{"formula": "AgAsCa", "sg": "P6_3mc", "xc": "DFT-r2SCAN", "energy separation between the two highest valence bands [eV]": 0.00}
{"formula": "Fr2Pt3S4", "sg": "Fmmm", "xc": "r2SCAN+rVV10", "energy separation between the two highest valence bands [eV]": 0.28}
{"formula": "Sr2ZnWO6", "sg": "P21/c", "xc": "DFT-r2SCAN", "energy separation between the two highest valence bands [eV]": 0.00}
{"formula": "O12P4RbSm", "sg": "C2/c", "xc": "DFT-r2SCAN", "energy separation between the two highest valence bands [eV]": 0.00}
{"formula": "Br7Mg2Tl3", "sg": "Cmmm", "xc": "r2SCAN+rVV10", "energy separation between the two highest valence bands [eV]": 0.06}
{"formula": "Bi3NbO7", "sg": "C2221", "xc": "DFT-r2SCAN", "energy separation between the two highest valence bands [eV]": 0.00}
{"formula": "Ag2Ba2HfSe5", "sg": "C2/m", "xc": "r2SCAN+rVV10", "energy separation between the two highest valence bands [eV]": 0.26}
{"formula": "LiRh(SO4)2", "sg": "C2/m", "xc": "DFT-r2SCAN", "energy separation between the two highest valence bands [eV]": 0.13}
{"formula": "Y2MgNiO6", "sg": "R-3", "xc": "r2SCAN+U", "energy separation between the two highest valence bands [eV]": 0.45}
{"formula": "Cs2AgAsI6", "sg": "Fm-3m", "xc": "r2SCAN+rVV10", "energy separation between the two highest valence bands [eV]": 0.42}
{"formula": "Cl2La2Sn", "sg": "P-3m1", "xc": "r2SCAN+rVV10", "energy separation between the two highest valence bands [eV]": 0.00}
{"formula": "BaHf2O7Zn2", "sg": "I4/mmm", "xc": "DFT-r2SCAN", "energy separation between the two highest valence bands [eV]": 0.00}
{"formula": "O16PrV4Y3", "sg": "C222", "xc": "DFT-r2SCAN", "energy separation between the two highest valence bands [eV]": 0.02}
{"formula": "SrSeO4 (strontium selenate)", "sg": "I4_1/amd", "xc": "DFT-r2SCAN", "energy separation between the two highest valence bands [eV]": 0.00}
{"formula": "Al3HoO8Pb2", "sg": "Pn-3m", "xc": "DFT-r2SCAN", "energy separation between the two highest valence bands [eV]": 0.00}
{"formula": "Cs6MoP4", "sg": "P6_3mc", "xc": "r2SCAN+rVV10", "energy separation between the two highest valence bands [eV]": 0.27}
{"formula": "C10H8Cl2N2S2Si", "sg": "P-1", "xc": "r2SCAN+rVV10", "energy separation between the two highest valence bands [eV]": 0.01}
{"formula": "RbNdSe4", "sg": "P4/nbm", "xc": "r2SCAN+rVV10", "energy separation between the two highest valence bands [eV]": 0.68}
{"formula": "InNa3Sc2Se6", "sg": "C2/m", "xc": "DFT-r2SCAN", "energy separation between the two highest valence bands [eV]": 0.00}
{"formula": "Li4S8Sn3", "sg": "R-3m", "xc": "DFT-r2SCAN", "energy separation between the two highest valence bands [eV]": 0.00}
{"formula": "LaO12Tc3", "sg": "R3c", "xc": "DFT-r2SCAN", "energy separation between the two highest valence bands [eV]": 0.00}
{"formula": "ordered Cd0.75Zn0.25Te", "sg": "P-43m", "xc": "r2SCAN+rVV10", "energy separation between the two highest valence bands [eV]": 0.00}
{"formula": "NaZn(OH)3", "sg": "P42bc", "xc": "DFT-r2SCAN", "energy separation between the two highest valence bands [eV]": 0.00}
{"formula": "CsKMgH4", "sg": "Cmcm", "xc": "DFT-r2SCAN", "energy separation between the two highest valence bands [eV]": 0.00}
{"formula": "C8H10N4Se2", "sg": "C2/c", "xc": "r2SCAN+rVV10", "energy separation between the two highest valence bands [eV]": 0.22}
{"formula": "BiNbO6Ti", "sg": "P-31c", "xc": "DFT-r2SCAN", "energy separation between the two highest valence bands [eV]": 1.15}
{"formula": "Nb4O15Sr3Ti", "sg": "Pc", "xc": "DFT-r2SCAN", "energy separation between the two highest valence bands [eV]": 0.00}
{"formula": "CaGeNa2", "sg": "Pmmn", "xc": "DFT-r2SCAN", "energy separation between the two highest valence bands [eV]": 0.00}
{"formula": "CaCl6ScTl", "sg": "P-31c", "xc": "r2SCAN+rVV10", "energy separation between the two highest valence bands [eV]": 0.42}
{"formula": "Mg2AuInS4", "sg": "I-42m", "xc": "DFT-r2SCAN", "energy separation between the two highest valence bands [eV]": 0.00}
{"formula": "Zn2(BO3)(OH)", "sg": "P21", "xc": "DFT-r2SCAN", "energy separation between the two highest valence bands [eV]": 0.01}
{"formula": "Ac(BH4)3", "sg": "Fm-3c", "xc": "DFT-r2SCAN", "energy separation between the two highest valence bands [eV]": 0.00}